{"formula": "tetragonal YPt4Ge3", "sg": "P4/mmm, No. 123", "xc": "PBEsol", "unit cell volume [Å³]": 140.2, "number of atoms in the cell": 8}